Computed values

[PBE+D3] rock-salt sodium fluoride: cell volume V = 99.27 Å³, number of formula units Z = 4
[PET-OMAD-S (machine-learned potential)] hexagonal Nb₄CdC₂As in P6̄m2: cell volume V (Z = 1) = 118.5 Å³, volume per atom = 14.81 Å³
[HISS] monoclinic GaAlBSb₃ in Cm: cell volume V = 298.9 Å³, number of formula units Z = 2
[LDA] Ga2Al2As3P in Pm: cell volume V = 174.0 Å³, number of formula units Z = 1, volume per atom = 21.75 Å³
[HSE06] tetragonal KBaSrLa₃Ca₆ in I4mm: cell volume V = 1137 Å³, number of formula units Z = 2, volume per atom = 47.38 Å³
[PBE] CoAs in Pnma: cell volume V = 107.8 Å³, number of formula units Z = 4
[r²SCAN] hexagonal Ta₆NiSn₂ in P6̄2m: cell volume V = 162.4 Å³, number of atoms in the cell = 9
[r²SCAN] orthorhombic LiLaMn₅Ge₄ in Cmmm: cell volume V = 803.4 Å³, number of atoms in the cell = 44, volume per atom = 18.26 Å³